Computed values

When GeHfIr4Sb3Ti3 [P-4m2] is calculated with a learned potential, harmonic, at constant volume, without any electrons' part, on a structure that the potential relaxed and DFT didn't, the harmonic heat capacity at 298 K by a learned potential is 281 J/(mol K). We ran PET-MAD, harmonic, at constant volume, on a structure that the potential relaxed and DFT didn't on Ru6Si [Cmcm] and found that its harmonic heat capacity at 298 K by a learned potential is 161.0 J/(mol K). We ran PET-OMat, harmonic, at constant volume, on a structure that the potential relaxed and DFT didn't on In2MoO5 [C2/c] and found that its harmonic heat capacity at 298 K by a learned potential is 158.4 J/(mol K). We ran a learned potential, harmonic, at constant volume, without any electrons' part, on a structure that the potential relaxed and DFT didn't on AuAlS2 [R-3m] and found that its harmonic heat capacity at 298 K by a learned potential is 86.0 J/(mol K). When AgAl4F24Na11 [R3] is calculated with a learned potential, harmonic, at constant volume, without any electrons' part, on a structure that the potential relaxed and DFT didn't, the harmonic heat capacity at 298 K by a learned potential is 828 J/(mol K). When Ca2O4Ti [Pnma] is calculated with a learned potential, harmonic, at constant volume, without any electrons' part, on a structure that the potential relaxed and DFT didn't, the harmonic heat capacity at 298 K by a learned potential is 133.7 J/(mol K). We ran PET-MAD, harmonic, at constant volume, on a structure that the potential relaxed and DFT didn't on Ba2N5PW [Pnma] and found that its harmonic heat capacity at 298 K by a learned potential is 164.7 J/(mol K). When As2Ba2Sr [P2_1/c] is calculated with a learned potential, harmonic, at constant volume, without any electrons' part, on a structure that the potential relaxed and DFT didn't, the harmonic heat capacity at 298 K by a learned potential is 122.0 J/(mol K). When Ag5Hg2In5O48S12 [P2/m] is calculated with a learned potential, harmonic, at constant volume, without any electrons' part, on a structure that the potential relaxed and DFT didn't, the harmonic heat capacity at 298 K by a learned potential is 1181 J/(mol K). We ran PET-MAD, harmonic, at constant volume, on a structure that the potential relaxed and DFT didn't on La2Zn3P4 [Pmn21] and found that its harmonic heat capacity at 298 K by a learned potential is 208.8 J/(mol K). When Ba3Ni2O5 [Cmcm] is calculated with PET-OMat, harmonic, at constant volume, on a structure that the potential relaxed and DFT didn't, the harmonic heat capacity at 298 K by a learned potential is 220 J/(mol K). We ran a learned potential, harmonic, at constant volume, without any electrons' part, on a structure that the potential relaxed and DFT didn't on Ni3PdSb3 [R-3m] and found that its harmonic heat capacity at 298 K by a learned potential is 165.9 J/(mol K). We ran a learned potential, harmonic, at constant volume, without any electrons' part, on a structure that the potential relaxed and DFT didn't on Ga2Ir [Fm-3m] and found that its harmonic heat capacity at 298 K by a learned potential is 71.7 J/(mol K). We ran a learned potential, harmonic, at constant volume, without any electrons' part, on a structure that the potential relaxed and DFT didn't on As2Ca3F4 [C222_1] and found that its harmonic heat capacity at 298 K by a learned potential is 201.6 J/(mol K). When As14Cd13Mg2Sr6 [P-3] (element: Cd) is calculated with a learned potential, harmonic, at constant volume, without any electrons' part, on a structure that the potential relaxed and DFT didn't, the harmonic heat capacity at 298 K by a learned potential is 840 J/(mol K). We ran a learned potential, harmonic, at constant volume, without any electrons' part, on a structure that the potential relaxed and DFT didn't on Ga11Ge12Sr4 [Pm-3n] (element: Sr) and found that its harmonic heat capacity at 298 K by a learned potential is 643 J/(mol K). We ran PET-OMat, harmonic, at constant volume, on a structure that the potential relaxed and DFT didn't on MoMnSb2 [P21/m] and found that its harmonic heat capacity at 298 K by a learned potential is 95.2 J/(mol K). We ran a learned potential, harmonic, at constant volume, on a structure that the potential relaxed and DFT didn't on Y2Mo3O12 [R-3c] and found that its harmonic heat capacity at 298 K by a learned potential is 318 J/(mol K). We ran PET-MAD, harmonic, at constant volume, on a structure that the potential relaxed and DFT didn't on PtSi3 [P-3m1] and found that its harmonic heat capacity at 298 K by a learned potential is 86.0 J/(mol K). Measurements on CaCr2O4 (phase not stated) find a heat capacity of 146.65 J/(mol K) (298 K). We ran a learned potential, harmonic, at constant volume, on a structure that the potential relaxed and DFT didn't on CaCr2O4 (calcium chromite) [P2_1/m] and found that its harmonic heat capacity at 298 K by a learned potential is 128.1 J/(mol K). We ran PET-MAD, harmonic, at constant volume, on a structure that the potential relaxed and DFT didn't on HfIn2O5 [Cmcm] and found that its harmonic heat capacity at 298 K by a learned potential is 156.8 J/(mol K). When Fe3Na6O16P4 [P-1] is calculated with a learned potential, harmonic, at constant volume, without any electrons' part, on a structure that the potential relaxed and DFT didn't, the harmonic heat capacity at 298 K by a learned potential is 513 J/(mol K). We ran PET-MAD, harmonic, at constant volume, on a structure that the potential relaxed and DFT didn't on Ag3Mg3Sc4 [P4mm] and found that its harmonic heat capacity at 298 K by a learned potential is 237 J/(mol K). When GeHf2O8Zr [I-42m] is calculated with a learned potential, harmonic, at constant volume, on a structure that the potential relaxed and DFT didn't, the harmonic heat capacity at 298 K by a learned potential is 216 J/(mol K). When H12La4Rh [Im-3m] is calculated with a learned potential, harmonic, at constant volume, without any electrons' part, on a structure that the potential relaxed and DFT didn't, the harmonic heat capacity at 298 K by a learned potential is 218 J/(mol K). When Co2CuGe3 [Pnma] is calculated with PET-MAD, harmonic, at constant volume, on a structure that the potential relaxed and DFT didn't, the harmonic heat capacity at 298 K by a learned potential is 138.6 J/(mol K). When Cu3Li2Na3O12Ti4 [P-62m] is calculated with a learned potential, harmonic, at constant volume, without any electrons' part, on a structure that the potential relaxed and DFT didn't, the harmonic heat capacity at 298 K by a learned potential is 461 J/(mol K). We ran PET-MAD, harmonic, at constant volume, on a structure that the potential relaxed and DFT didn't on Al2STe2 [Cc] and found that its harmonic heat capacity at 298 K by a learned potential is 112.0 J/(mol K). When MgS (Fm-3m) is measured, the heat capacity is 45.6 J/(mol K) (298 K). When MgS [F-43m] is calculated with a learned potential, harmonic, at constant volume, without any electrons' part, on a structure that the potential relaxed and DFT didn't, the harmonic heat capacity at 298 K by a learned potential is 43.4 J/(mol K). We ran PET-MAD, harmonic, at constant volume, on a structure that the potential relaxed and DFT didn't on BCoO6W [C2] and found that its harmonic heat capacity at 298 K by a learned potential is 148.5 J/(mol K). When Ba2GeO6Sn [P2_12_12_1] is calculated with PET-MAD, harmonic, at constant volume, on a structure that the potential relaxed and DFT didn't, the harmonic heat capacity at 298 K by a learned potential is 198 J/(mol K). When AlBiMgS4 [P4/nnc] is calculated with a learned potential, harmonic, at constant volume, without any electrons' part, on a structure that the potential relaxed and DFT didn't, the harmonic heat capacity at 298 K by a learned potential is 154.7 J/(mol K).